Simulation summary

SnS2 (No. 166), 2D form, 1 layer thick by HSE06+D3 → nearest-neighbor distance averaged over all atoms 2.559 Å, z_max − z_min of the atomic positions 2.908 Å, unit-cell parameter a 3.647 Å
LaMgCuIn (F-43m) by r2SCAN → average interband ε₂ between 800 and 2500 nm 21
Cu2B2SeS3 (No. 5), Se antisite on the S site (SeS), Wyckoff position 4c at (0.25, 0.77, 0.31), growth conditions giving the defect its lowest formation energy by r2SCAN with HSE06 band edges → ΔEf(q = 0) with the Fermi energy at the VBM 0.16 eV, ΔEf(q = -1) with the Fermi energy at the VBM 3.25 eV, ΔEf(q = -2) with the Fermi energy at the VBM 5.71 eV
MgLaPH2 (No. 99) by r2SCAN → band center ε_1s − E_VBM of occupied H states -3.96 eV
Zn2TiGeO6 (R3) by RPA@r2SCAN → ΔE_mix vs. R3c ZnTiO3 and R3c ZnGeO3 -2.790 meV atom⁻¹
monolayer Mo0.5W0.5Te2 stacked on monolayer MoSTe by HSE06 with r2SCAN's spin-orbit shift → calculated Eg(MoSTe) 1.490 eV, calculated Eg(Mo0.5W0.5Te2) 1.286 eV
BaCo2As2O8 (No. 148), 300 K by r2SCAN+U → median group velocity vg of the heat carriers in the most thermally resistive direction 1.5 km/s, median heat-carrier lifetime in the least thermally conductive direction 9.9 ps
CoVGe (No. 62) by r2SCAN+rVV10 → mean atomic volume 12 Å3/atom
Ru6ZrY5 (No. 71) by r2SCAN → elastic constant C44 43.0 GPa, elastic constant C55 81.8 GPa, elastic constant C66 42.8 GPa
Ca5Mg4 (I4/mmm) by r2SCAN → main component Vzz of the EFG tensor at Mg 0.21 ×10²¹ V/m², EFG asymmetry parameter η at the Mg site 0.63, Mg quadrupolar coupling magnitude 1.02 MHz, highest Mg NQR frequency 0.288 MHz
Ir4Rh4Fe (No. 139) by r2SCAN → EFG asymmetry parameter η at the Fe site 0.00, main component Vzz of the EFG tensor at Rh -0.81 ×10²¹ V/m²
Ti3CO3 (No. 11) by r2SCAN → bulk modulus B 167 GPa
Sc3Si5/GaP(110) by r2SCAN with HSE06 band edges (remark: this method failed a lab check: a barrier's change between two contacts on one III–V crystal; this method failed a lab check: a barrier's change between two nitrides or other such compounds on Si or Ge) → Schottky barrier Φn 0.98 eV, Schottky barrier Φp 1.25 eV
β-silicon nitride-type Si3N4(0001)/Rh(111) interface by r2SCAN+rVV10 (remark: this method failed its lab check) → work of separation (WoS) 2.71 J/m2, work of adhesion (limited to the metal's work of cohesion) 2.71 J/m2, wetting angle 89 °
Tl3Nd (No. 221) by r2SCAN → ħΩ_p 6.0 eV, root-mean-square Fermi velocity 0.89 ×10⁶ m/s, density of states at the Fermi level for both spins 0.48 per eV per atom, EPC constant λ 0.57, λtr 0.58, phonon energy at which the cumulative transport electron-phonon coupling reaches half its total 7.2 meV
C20H26CoF8N4O10 (No. 2) by r2SCAN+rVV10 → calculated bandgap 1.9 eV
In2O3 (No. 62), CB electrons by r2SCAN with spin–orbit coupling (remark: The undoped crystal's own electrons and holes change the coefficient by 10 μV/K or more up to 10¹⁸ per cm³ at 900 K, and the second set's often at heavier doping and lower temperature too. Those values hang on the gap, and on giving electrons and holes the same relaxation time. r2SCAN usually makes a gap too narrow. HSE06 gives these bands a gap of 1.68 eV) → largest ratio of power factor to scattering time at room temperature 1.5 ×10¹⁰ W/(m K² s), largest ratio of power factor to scattering time at 600 K 4.3 ×10¹⁰ W/(m K² s), largest ratio of power factor to scattering time at 900 K 7.8 ×10¹⁰ W/(m K² s)
WTiN (P2/m) by r2SCAN → density 11.27 g/cc, nearest-neighbor distance averaged over all atoms 2.083 Å, unit-cell parameter a 5.137 Å, b lattice parameter 2.834 Å, length of lattice vector c 5.299 Å, conventional unit-cell parameter β 110.1 °
CrYF5 (No. 14) by r2SCAN+U → E above hull 94 meV atom⁻¹, density 3.27 g/cc
YNiBi(100)/HgCdTe2(001) [zincblende (100)] heterointerface by r2SCAN+rVV10 with HSE06 band edges → valence band discontinuity ΔEv (positive if higher in YNiBi) 0.770 eV, conduction band discontinuity ΔEc (positive if higher in YNiBi) 0.557 eV
ZrY5As6 (No. 12) by r2SCAN → avg. Bader vol. (Y) 15.4 Å^3, avg. Bader vol. (Zr) 15.1 Å^3, avg. Bader vol. (As) 32.2 Å^3
SnZnCuAgTe4 (No. 82), Al-for-Zn substitution (AlZn) by HSE06 → transition level ε(+/0) measured from the VBM 0.44 eV, donor ionization energy (+/0) 0.00 eV
CsScMnCl6 (P312) by PBEsol → mean atomic volume 31 Å3/atom
PaC2 (No. 139), (101) slab, terminated by half a plane of Pa, with C beneath by r2SCAN → surface energy σ 2.3 J/m2